K2NiPt3O6 in R-3m | r²SCAN | mean atomic spin moment of nickel including its induced spin density 2.1 μB | mean atomic spin moment of platinum including its induced spin density 0.60 μB
CuPN2 in I-42d | r²SCAN | shear modulus 108 GPa | Young's modulus 279 GPa